Calculated properties

Within DFT-r2SCAN, Cu3 Li3 Nb2 S8 (I2<sub>1</sub>3, cubic) is found to have a unit cell volume of 1505 Å³, a number of formula units Z of 4 and a volume per atom of 23.51 Å³.